Q: What does r2SCAN meta-GGA give for Mg3Au4Al2 (C2/m, no. 12)?
A: The plasma energy is 6.69 eV, the RMS Fermi velocity is 10.7 ×10⁵ m/s, the ρ·λ is 12.2 ×10⁻¹⁶ Ω m², the min. plasma freq. is 6.15 eV, the largest principal plasma frequency is 7.05 eV and the product of resistivity and electron mean free path along the most favourable axis is 10.8 ×10⁻¹⁶ Ω m².

Q: What does r2SCAN meta-GGA give for CeThO4 (P-3m1)?
A: The mean atomic volume is 14 Å³ per atom.

Task: estimate the HSE06+BSE result for CsRb3Pd2H8 (P-4, no. 81) (at 1 GPa).
Answer: lowest bright exciton energy 3.194 eV

Task: estimate the HSE06 hybrid DFT result for the point defect P_Ga in Ga2SbP (I-42d, no. 122).
Answer: (−1/−2) thermodynamic transition level above the valence band edge 1.48 eV and (−1/−2) thermodynamic transition level below the conduction band edge 0.12 eV